Computed values

Task: estimate the EAM (force field) result for Mo5W (space group No. 12).
Answer: cell volume 188.5 Å³, number of atoms in the cell 12 and volume per atom 15.71 Å³

Q: What does GGA-PBEsol give for MgTe2 (space group Pnnm)?
A: The unit cell volume (6 atoms) is 177.6 Å³.

Task: estimate the r2SCAN+rVV10 result for SnAlTe3 (space group No. 162).
Answer: unit cell volume (10 atoms) 322.7 Å³ and volume per atom 32.27 Å³

Q: What does r²SCAN give for Co2NbLuGe4 (space group No. 71)?
A: The unit-cell volume is 504.0 Å³ and the number of atoms in the cell is 32.

Task: estimate the GGA-PBEsol result for Fe5Rh (space group C2/m).
Answer: cell volume V (12 atoms) 140.3 Å³

Q: What does r2SCAN+D3 give for Ti2PTeS (space group No. 160)?
A: The conventional cell volume (hexagonal axes, 15 atoms) is 292.2 Å³.

Q: What does r2SCAN+rVV10 give for BaZrB2O6 (space group No. 167)?
A: The cell volume V (hexagonal axes) is 778.2 Å³ and the number of atoms in the cell is 60.

Q: What does PET-OMAD-S (machine-learned potential) give for Ca2Zn3Se2Te3 (space group R3m)?
A: The unit cell volume (hexagonal axes) is 909.4 Å³ and the number of formula units Z is 3.

Q: What does RPBE+D3 give for GaAlCdTe4 (space group No. 82)?
A: The cell volume V (Z = 2) is 459.7 Å³ and the volume per atom is 32.84 Å³.

Q: What does EAM (force field) give for Ni5PtCoFe5 (space group No. 8)?
A: The unit cell volume is 272.1 Å³ and the number of formula units Z is 2.

Q: What does r²SCAN give for B11 AgTi (space group No. 129)?
A: The cell volume is 68.66 Å³ and the number of atoms in the cell is 4.

Task: estimate the r²SCAN result for GaCaGe (space group No. 194).
Answer: unit cell volume 265.8 Å³, number of atoms in the cell 12 and volume per atom 22.15 Å³